As4SiSnZn2 in I-42m, No. 121, +0.8% biaxial strain in the (001) plane | r²SCAN | strain energy per atom 1.014 meV atom⁻¹ | ⟨σ_∥⟩ (tension positive) 0.860 GPa
AsMg4P2Rb in P4/mmm, No. 123, +2.4% uniaxial strain along [100] | PBEsol+D3(BJ) | strain energy per atom 3.782 meV atom⁻¹ | uniaxial tensile stress (negative in compression) 2.105 GPa
CsCl-type InRh in Pm-3m, No. 221, -2% biaxial strain in the (001) plane | GGA-PBEsol (remark: doubtful) | strain energy per atom -3.636 meV atom⁻¹
Ag3Pt5 in Amm2, No. 38, -0.5% biaxial strain in the (001) plane | EAM (force field) | strain energy per atom 0.663 meV atom⁻¹ | ⟨σ_∥⟩ (tension positive) -1.358 GPa
Ge2SiSn in Pmm2, No. 25, -1.6% uniaxial strain along [100] | DFT-LDA | strain energy per atom 1.975 meV atom⁻¹ | uniaxial tensile stress (negative in compression) -1.676 GPa
AuPd3Y2 in P4mm, No. 99, +0.5% uniaxial strain along [100] | r²SCAN | strain energy per atom 0.099 meV atom⁻¹ | uniaxial tensile stress (negative in compression) 0.324 GPa
cotunnite HfO2 in Pnma, -3% biaxial strain in the (001) plane | SevenNet-0 (machine-learned potential) | strain energy per atom 21.54 meV atom⁻¹ | ⟨σ_∥⟩ (tension positive) -11.82 GPa
CdI2-type Te2V, -1.5% biaxial strain in the (0001) plane | DFT-LDA (remark: doubtful) | strain energy per atom 4.768 meV atom⁻¹ | ⟨σ_∥⟩ (tension positive) -2.120 GPa
La6MnN2Zn in I4/mmm, No. 139, -1.2% biaxial strain in the (110) plane | MACE-MPA-0 (machine-learned potential) | strain energy per atom 1.882 meV atom⁻¹ | ⟨σ_∥⟩ (tension positive) -1.017 GPa
Na2CaHfTe4 in P2/m, +1% biaxial strain in the (010) plane | GGA-PBEsol | strain energy per atom 1.134 meV atom⁻¹ | ⟨σ_∥⟩ (tension positive) 0.603 GPa
CoB in Pnma, +3% shear strain between [001] and [010] | HSE | strain energy per atom 5.057 meV atom⁻¹ | τ_shear 7.260 GPa
K2Li2P2Sr in R-3m, No. 166, -2% biaxial strain in the (0001) plane | GGA-PBEsol | strain energy per atom 4.522 meV atom⁻¹ | ⟨σ_∥⟩ (tension positive) -1.216 GPa
Ni5Pt in P-6m2, No. 187, -0.75% biaxial strain in the (0001) plane | PET-OMat-S (machine-learned potential) | strain energy per atom 1.677 meV atom⁻¹ | ⟨σ_∥⟩ (tension positive) -3.061 GPa
STeZn2 in R3m, No. 160, +1.8% shear strain between [0001] and [1-100] | Stillinger-Weber (force field) | strain energy per atom 0.651 meV atom⁻¹ | τ_shear 0.484 GPa
MgSiSr in Pnma, No. 62, +2% uniaxial strain along [100], other dimensions held | PET-MAD-S 1.6 (machine-learned potential) | strain energy per atom 3.132 meV atom⁻¹ | uniaxial tensile stress (negative in compression) 1.939 GPa
ClO2Rb in Cmcm, No. 63, +0.5% biaxial strain in the (001) plane | r2SCAN+D4 | strain energy per atom 0.131 meV atom⁻¹ | ⟨σ_∥⟩ (tension positive) 0.218 GPa
Cd2Cu4S2Se6SiSn in Cm, No. 8, +2% uniaxial strain along [001] | r²SCAN | strain energy per atom 1.835 meV atom⁻¹ | uniaxial tensile stress (negative in compression) 1.327 GPa
AlN2Sc in R-3m, No. 166, -0.8% uniaxial strain along [11-20] | r²SCAN | strain energy per atom 0.870 meV atom⁻¹ | uniaxial tensile stress (negative in compression) -3.356 GPa
GeO8Sn3 in Pmmm, No. 47, -0.5% biaxial strain in the (010) plane | rigid-ion Morse (force field) | strain energy per atom 0.908 meV atom⁻¹ | ⟨σ_∥⟩ (tension positive) -2.575 GPa
ZnHfN2 in I-42d, +0.8% biaxial strain in the (001) plane | r2SCAN+D3(BJ) | strain energy per atom 0.794 meV atom⁻¹ | ⟨σ_∥⟩ (tension positive) 1.185 GPa
GeIn2PbTe2 in Cm, No. 8, +2% biaxial strain in the (001) plane | DFT-LDA | strain energy per atom 5.705 meV atom⁻¹ | ⟨σ_∥⟩ (tension positive) 1.305 GPa
PtRuScZr in F-43m, No. 216, +2% biaxial strain in the (001) plane | DFT-LDA (remark: doubtful) | strain energy per atom 1.253 meV atom⁻¹
Tl2VF6 in Fm-3m, +0.8% uniaxial strain along [111] | MACE-MPA-0 (machine-learned potential) | strain energy per atom 0.061 meV atom⁻¹ | uniaxial tensile stress (negative in compression) 0.116 GPa
HfO in P-62m, No. 189, -2% uniaxial strain along [11-20] | r²SCAN | strain energy per atom 5.243 meV atom⁻¹ | uniaxial tensile stress (negative in compression) -6.780 GPa
CdMnS2 in Cm, No. 8, +0.5% biaxial strain in the (100) plane | MACE-MPA-0 (machine-learned potential) | strain energy per atom 0.294 meV atom⁻¹ | ⟨σ_∥⟩ (tension positive) 0.388 GPa
zinc-blende CdSe in F-43m, No. 216, +2% uniaxial strain along [110], other dimensions held | GGA-PBEsol | strain energy per atom 2.616 meV atom⁻¹ | uniaxial tensile stress (negative in compression) 1.506 GPa